PBEsol run on trigonal CaZn2P2 [P-3m1, trigonal], at 10 GPa finished: ΔV/V = -10.12 %
PBEsol run on rhombohedral KNbO3 [R3m], at 6 GPa finished: ΔV/V = -3.712 %
PBEsol run on A-La2O3, at 5 GPa finished: ΔV/V = -3.891 %
PBEsol run on NiAs-type PtSn [P63/mmc], at 6 GPa finished: ΔV/V = -3.659 %
PBEsol run on wurtzite InN [P63mc], at 3 GPa finished: ΔV/V = -2.073 %
PBEsol run on α-Ta2C [P-3m1], at 6 GPa finished: ΔV/V = -2.078 %
PBEsol run on WC-type MoC, at 5 GPa finished: ΔV/V = -1.306 %
PBEsol run on rhombohedral Al4C3 [R-3m], at 8 GPa finished: ΔV/V = -4.339 %
PBEsol run on ilmenite-type MgTiO3, at 2.5 GPa finished: ΔV/V = -1.396 %
PBEsol run on α-cristobalite SiO2 [P41212, tetragonal], at 3 GPa finished: ΔV/V = -15.85 %
r²SCAN run on rhombohedral Ba2N [R-3m, rhombohedral], at 2 GPa finished: ΔV/V = -8.238 %
PBEsol run on β-AgI [P63mc, hexagonal], at 1 GPa finished: ΔV/V = -2.686 %
PBE run on MnVO3 [R-3], at 3 GPa finished: ΔV/V = -1.963 %
PBEsol run on t-ZrO2, at 5 GPa finished: ΔV/V = -2.489 %
PBEsol run on AlB2-type ScB2, at 3 GPa finished: ΔV/V = -1.452 %
PBEsol run on Pt2Si [I4/mmm], at 4 GPa finished: ΔV/V = -1.658 %